Calculations on a C atom occupying a N lattice site (C$_\text{N}$) in LaMg$_{2}$NbN$_{4}$ in Pmn2$_{1}$ (on the 2a site, fractional coordinates 0, 0.14, 0.53) with DD-RSH-CAM (remark: further charges may be stable) yield a charge-state transition level (3+/0) referenced to the VBM of 1.53 eV, a charge-state transition level (3+/0) under the CBM of 2.43 eV, a charge-state transition level (0/−) referenced to the VBM of 1.75 eV and a charge-state transition level (0/−) under the CBM of 2.21 eV.
Calculations on platinum sesquisulfide in R-3m with r2SCAN+rVV10 (remark: metallic, and in good metals electrons carry most of the heat) yield a ratio of bulk modulus to shear modulus of 1.52, a longitudinal sound velocity v$_{L}$ of 3.53 km/s, a speed of sound (transverse waves) of 2.09 km/s, an average sound velocity of 2.32 km/s, a T$_{Debye}$ of 263 K and a minimal lattice thermal conductivity (k$_{min}$) of 0.63 W/mK.
With r²SCAN, we obtain for Ba$_{5}$CuC$_{2}$O$_{2}$ in C2/m (remark: the magnetic order is undecided) a largest atom-resolved magnetic moment of 0.03 μB, a magnetic polarization J of 0.00 T and a magnitude of the spin polarization at the Fermi level of 0.00 %.
Calculations on CaLu$_{2}$O$_{4}$ in Pnma with r2SCAN shifted to the HSE06 gap yield a zero-frequency electronic refractive index of 1.94, a high-frequency dielectric constant of 3.77, a real part of the complex refractive index at 589 nm of 1.97, an optical birefringence (λ → ∞) of 0.040, a birefringence at a wavelength of 589 nm of 0.042 and an Abbe no. of 47.
Calculations on K2TaVO6 in P4mm with r2SCAN shifted to the HSE06 gap yield a zero-frequency electronic refractive index of 2.27, a high-frequency dielectric constant of 5.13, a real part of the complex refractive index at 589 nm of 2.42, an optical birefringence (λ → ∞) of 0.221, a birefringence at a wavelength of 589 nm of 0.344 and an energy at which direct absorption first reaches 1 per micrometre of 2.96 eV.
Calculations on Bi$_{3}$AsSe$_{3}$Te$_{3}$ in R3m with DD-r2SCANH yield a theoretical electronic band gap of 0.78 eV.
Calculations on Ta2WSiC4 in P3m1 with PBEsol yield a lowest Γ-point phonon frequency excluding acoustic modes (imaginary reported as negative) of 53.98 cm^-1.
With r²SCAN, we obtain for CeFeSi-type GdTiGe a reflectance at a wavelength of 450 nm of 46 %, a reflectance at a wavelength of 550 nm of 45 %, a reflectance at a wavelength of 633 nm of 45 % and a reflectance at a wavelength of 650 nm of 45 %.
With r²SCAN, we obtain for NaSr3PtO6 in R-3c a mean combined spin moment of each Pt atom and the polarization it induces of 0.98 μB.
Calculations on Mg2MnNbO6 in P1 with r2SCAN+U yield a distance to the convex hull of 48 meV per atom and a ρ$_{calc}$ of 4.58 g/cm3.
With r²SCAN, we obtain for Pd$_{2}$SbTe$_{3}$ in P-3m1 an electronic DOS at the Fermi energy of 0.48 per eV per atom.
With r²SCAN, we obtain for the (11-20) surface of HgZnS2 in R3m a surface ionization potential (IP) of 5.88 eV.
Calculations on Ba$_{2}$Fe$_{7}$O$_{18}$ in P-1 with r2SCAN+U yield an electron band mass of 2.10 m_e.
Calculations on CsHoCoSe$_{3}$ in Cmcm (300 K) with r2SCAN+rVV10 yield an ω at 50% κ$_{ph}$ accumulation (100 nm grains) of 48 cm^-1 and an ω at 90% κ$_{ph}$ accumulation (100 nm grains) of 109 cm^-1.
With r2SCAN + spin-orbit coupling, we obtain for PdAu$_{2}$F$_{6}$ in P-1 (remark: The undoped crystal's own electrons and holes change the coefficient by 10 μV/K or more up to 10²⁰ per cm³ at 600 K and up to 10²¹ at 900 K, and the second set's often at heavier doping and lower temperature too. Those values, of which some even have their sign reversed, hang on the gap, and on giving electrons and holes the same relaxation time. r2SCAN usually makes a gap too narrow. HSE06 gives these bands a gap of 1.90 eV; The holes are so heavy that they may hop rather than move in bands, which the calculation assumes) a thermoelectric power of the undoped crystal at 300 K with density-of-states scattering of -725 μV K⁻¹, a thermoelectric power of the undoped crystal at 600 K with density-of-states scattering of -477 μV K⁻¹ and a thermoelectric power of the undoped crystal at 900 K with density-of-states scattering of -356 μV K⁻¹.
With r²SCAN, we obtain for ilmenite-type magnesium metagermanate an average frequency weighted by the Mg partial VDOS of 335 cm^-1, an average frequency weighted by the Ge partial VDOS of 289 cm^-1 and an average frequency weighted by the O partial VDOS of 505 cm^-1.